monoclinic Ag₂CuAl₂ (space group C2/m) | SOGGA | volume 14.7 Å³ per atom
TaV5 (space group Cmmm) | DFT-PBEsol (remark: doubtful) | resistivity at 300 K 37.7 μΩ cm
amorphous Ge32Sb30Se19Te19 | r2SCAN with HSE06's shift (remark: a learned potential made the glass) | refractive index at 1550 nm 4.751
β-BaCu₄S₃, conduction electrons | r2SCAN + SOC (remark: The undoped crystal's own electrons and holes change the coefficient by 10 μV/K or more up to 10¹⁸ per cm³ at 300 K, up to 10¹⁹ at 600 K and up to 10¹⁹ at 900 K, and the second set's often at heavier doping and lower temperature too. Those values hang on the gap, and on giving electrons and holes the same relaxation time. r2SCAN usually makes a gap too narrow. HSE06 gives these bands a gap of 0.88 eV) | highest power factor over relaxation time (300 K) 2.5 ×10¹⁰ W/(m K² s) | highest power factor over relaxation time (600 K) 6.6 ×10¹⁰ W/(m K² s) | highest power factor over relaxation time (900 K) 11 ×10¹⁰ W/(m K² s)